First-principles data

formula & symmetry & case & theory & remark & result \\
\hline
Ag$_{2}$HgGeSe$_{2}$S$_{2}$ & Fmm2 & n-type carriers & r²SCAN with spin–orbit coupling & The undoped crystal's own electrons and holes change the coefficient by 10 μV/K or more up to 10¹⁸ per cm³ at 600 K and up to 10¹⁹ at 900 K, and the second set's often at heavier doping and lower temperature too. Those values hang on the gap, and on giving electrons and holes the same relaxation time. r2SCAN usually makes a gap too narrow. HSE06 gives these bands a gap of 0.82 eV & (S²σ/τ)_max at T = 600 K subject to abs(S) ≥ 100 μV/K 2.7 ×10¹⁰ W/(m K² s); (S²σ/τ)_max at T = 900 K subject to abs(S) ≥ 100 μV/K 5.8 ×10¹⁰ W/(m K² s) \\
CaNiCuGa$_{2}$ & I$\bar{4}$m2 & - & r²SCAN & - & average Ca Bader charge 1.42 e; average Ni Bader charge -0.51 e; average Cu Bader charge -0.40 e; average Ga Bader charge -0.26 e \\